Calculated properties

formula	symmetry	theory	result	experiment
AuCuZrMg	F4̄3m	DFT-r2SCAN	energy above hull 4 meV/atom; cohesive energy 4.10 eV/atom; states at Fermi level 0.41 per eV per atom; unenhanced Sommerfeld coefficient 3.88 mJ/(mol K²); density 8.95 g/cm³; formation energy with spin-orbit coupling -0.440 eV/atom	-
Ni₄TiSc	F4̄3m	DFT-r2SCAN	energy above hull 78 meV/atom; cohesive energy 4.95 eV/atom; states at Fermi level 0.84 per eV per atom; unenhanced Sommerfeld coefficient 11.88 mJ/(mol K²); density 7.08 g/cm³	-
IrNi₅Sc₆	Cmmm	DFT-r2SCAN	energy above hull 5 meV/atom; cohesive energy 5.13 eV/atom; states at Fermi level 0.63 per eV per atom; unenhanced Sommerfeld coefficient 17.9 mJ/(mol K²); density 6.62 g/cm³; formation energy with spin-orbit coupling -0.578 eV/atom	-
MnTi	Pm3̄m	DFT-r2SCAN	energy above hull 0.0 meV/atom; cohesive energy 4.08 eV/atom; states at Fermi level 0.87 per eV per atom; unenhanced Sommerfeld coefficient 4.08 mJ/(mol K²); density 6.14 g/cm³	-
ZrCoH3	Cmcm	DFT-r2SCAN	energy above hull 0.0 meV/atom; cohesive energy 3.93 eV/atom; states at Fermi level 0.20 per eV per atom; unenhanced Sommerfeld coefficient 2.40 mJ/(mol K²); density 6.37 g/cm³	density 6.5 g/cm³
GaZn₃Mg₄	R3̄m	DFT-r2SCAN	energy above hull 75 meV/atom; cohesive energy 1.84 eV/atom; states at Fermi level 0.32 per eV per atom; unenhanced Sommerfeld coefficient 6.00 mJ/(mol K²); density 4.26 g/cm³	-
V₄HgTe₈	F4̄3m	r2SCAN+rVV10	energy above hull 51 meV/atom; cohesive energy 3.57 eV/atom; states at Fermi level 0.30 per eV per atom; unenhanced Sommerfeld coefficient 9.4 mJ/(mol K²); density 6.81 g/cm³; formation energy with spin-orbit coupling -0.456 eV/atom	-
IrBa₃N₃	P6₃/m	DFT-r2SCAN	energy above hull 52 meV/atom; cohesive energy 4.56 eV/atom; states at Fermi level 0.30 per eV per atom; unenhanced Sommerfeld coefficient 4.90 mJ/(mol K²); density 6.72 g/cm³; formation energy with spin-orbit coupling -0.620 eV/atom	-
La₃SbTe₂	C2/c	r2SCAN+rVV10	energy above hull 0.0 meV/atom; cohesive energy 5.18 eV/atom; states at Fermi level 0.52 per eV per atom; unenhanced Sommerfeld coefficient 7.26 mJ/(mol K²); density 6.44 g/cm³; formation energy with spin-orbit coupling -1.764 eV/atom	-
Ba3Pt2Sb4	C2/m	r2SCAN+rVV10	energy above hull 61 meV/atom; cohesive energy 4.34 eV/atom; states at Fermi level 0.35 per eV per atom; unenhanced Sommerfeld coefficient 7.47 mJ/(mol K²); density 7.93 g/cm³; formation energy with spin-orbit coupling -0.978 eV/atom	-
Sb5Se5S2	C2/m	r2SCAN+rVV10	energy above hull 87 meV/atom; cohesive energy 3.01 eV/atom; states at Fermi level 0.19 per eV per atom; unenhanced Sommerfeld coefficient 5.4 mJ/(mol K²); density 5.47 g/cm³; formation energy with spin-orbit coupling -0.195 eV/atom	-
PtRhY₂Si₄	Amm2	DFT-r2SCAN	energy above hull 26 meV/atom; cohesive energy 5.78 eV/atom; states at Fermi level 0.32 per eV per atom; unenhanced Sommerfeld coefficient 6.08 mJ/(mol K²); density 6.83 g/cm³; formation energy with spin-orbit coupling -1.020 eV/atom	-
ZnLa₂N₂	I4/mmm	DFT-r2SCAN	energy above hull 121 meV/atom; cohesive energy 4.90 eV/atom; states at Fermi level 0.34 per eV per atom; unenhanced Sommerfeld coefficient 4.05 mJ/(mol K²); density 6.83 g/cm³	-
Zr₂YBa₃O₉	P3̄m1	DFT-r2SCAN	energy above hull 60 meV/atom; cohesive energy 6.53 eV/atom; states at Fermi level 0.38 per eV per atom; unenhanced Sommerfeld coefficient 13.3 mJ/(mol K²); density 5.85 g/cm³	-
La2GaSi	P21/m	DFT-r2SCAN	energy above hull 0.0 meV/atom; cohesive energy 4.62 eV/atom; states at Fermi level 0.40 per eV per atom; unenhanced Sommerfeld coefficient 3.80 mJ/(mol K²); density 5.76 g/cm³	-
Mo₅W	Cmmm	DFT-r2SCAN	energy above hull 5 meV/atom; cohesive energy 6.02 eV/atom; states at Fermi level 0.52 per eV per atom; unenhanced Sommerfeld coefficient 7.38 mJ/(mol K²); density 11.71 g/cm³; formation energy with spin-orbit coupling 0.007 eV/atom	-
Heusler AlMnPd₂	Fm3̄m	DFT-r2SCAN	energy above hull 17 meV/atom; cohesive energy 4.47 eV/atom; states at Fermi level 0.41 per eV per atom; unenhanced Sommerfeld coefficient 3.88 mJ/(mol K²); density 8.41 g/cm³	-
AuNiBaP	P4/nmm	DFT-r2SCAN	energy above hull 84 meV/atom; cohesive energy 4.17 eV/atom; states at Fermi level 0.60 per eV per atom; unenhanced Sommerfeld coefficient 5.68 mJ/(mol K²); density 8.11 g/cm³; formation energy with spin-orbit coupling -0.794 eV/atom	-
MgRh3B	Amm2	DFT-r2SCAN	energy above hull 61 meV/atom; cohesive energy 5.25 eV/atom; states at Fermi level 0.70 per eV per atom; unenhanced Sommerfeld coefficient 8.20 mJ/(mol K²); density 8.64 g/cm³	-
Fe₂₁Zr₂B₆	Fm3̄m	DFT-r2SCAN	energy above hull 91 meV/atom; cohesive energy 5.23 eV/atom; states at Fermi level 0.52 per eV per atom; unenhanced Sommerfeld coefficient 35.4 mJ/(mol K²); density 7.44 g/cm³	-
Ti₄Sc₃	P6₃/m	DFT-r2SCAN	energy above hull 83 meV/atom; cohesive energy 4.32 eV/atom; states at Fermi level 0.93 per eV per atom; unenhanced Sommerfeld coefficient 15.40 mJ/(mol K²); density 3.82 g/cm³	-
Ga₃Ti₄Hf₂C₃	C2/c	DFT-r2SCAN	energy above hull 0.0 meV/atom; cohesive energy 6.09 eV/atom; states at Fermi level 0.38 per eV per atom; unenhanced Sommerfeld coefficient 10.7 mJ/(mol K²); density 7.70 g/cm³; formation energy with spin-orbit coupling -0.859 eV/atom	-
Hg₂SbP	R3m	r2SCAN+rVV10	energy above hull 91 meV/atom; cohesive energy 1.87 eV/atom; states at Fermi level 0.33 per eV per atom; unenhanced Sommerfeld coefficient 3.12 mJ/(mol K²); density 9.50 g/cm³; formation energy with spin-orbit coupling 0.093 eV/atom	-
La₃SrP₄	P2/c	r2SCAN+rVV10	energy above hull 94 meV/atom; cohesive energy 5.19 eV/atom; states at Fermi level 0.81 per eV per atom; unenhanced Sommerfeld coefficient 15.20 mJ/(mol K²); density 4.65 g/cm³	-
Ni₁₂Er₂P₇	P6̄	DFT-r2SCAN	energy above hull 0.0 meV/atom; states at Fermi level 0.47 per eV per atom; unenhanced Sommerfeld coefficient 23.3 mJ/(mol K²); density 8.22 g/cm³	-
CuCo₈Sc₃	R3m	DFT-r2SCAN	energy above hull 27 meV/atom; cohesive energy 4.67 eV/atom; states at Fermi level 0.90 per eV per atom; unenhanced Sommerfeld coefficient 25.6 mJ/(mol K²); density 7.01 g/cm³	-
ZrPu₃Na₄S₈	R3̄m	DFT-r2SCAN	energy above hull 15 meV/atom; cohesive energy 4.59 eV/atom; states at Fermi level 0.51 per eV per atom; unenhanced Sommerfeld coefficient 19.2 mJ/(mol K²); density 5.30 g/cm³; formation energy with spin-orbit coupling -1.860 eV/atom	-
GaPd₂Sr₈	Cm	DFT-r2SCAN	energy above hull 102 meV/atom; cohesive energy 2.56 eV/atom; states at Fermi level 0.54 per eV per atom; unenhanced Sommerfeld coefficient 13.9 mJ/(mol K²); density 3.73 g/cm³	-
Al₁₃La₁₆	P6̄2m	DFT-r2SCAN	energy above hull 5 meV/atom; cohesive energy 4.20 eV/atom; states at Fermi level 0.71 per eV per atom; unenhanced Sommerfeld coefficient 48.7 mJ/(mol K²); density 5.21 g/cm³	-
Ni₂La₃Si₃	Cmcm	DFT-r2SCAN	energy above hull 53 meV/atom; cohesive energy 5.11 eV/atom; states at Fermi level 0.50 per eV per atom; unenhanced Sommerfeld coefficient 9.36 mJ/(mol K²); density 6.07 g/cm³	-
Al₄Ga	R3̄m	DFT-r2SCAN	energy above hull 36 meV/atom; cohesive energy 3.41 eV/atom; states at Fermi level 0.40 per eV per atom; unenhanced Sommerfeld coefficient 4.75 mJ/(mol K²); density 3.65 g/cm³	-
AlNi₆As	P4/mmm	DFT-r2SCAN	energy above hull 34 meV/atom; cohesive energy 4.59 eV/atom; states at Fermi level 0.56 per eV per atom; unenhanced Sommerfeld coefficient 10.56 mJ/(mol K²); density 8.56 g/cm³	-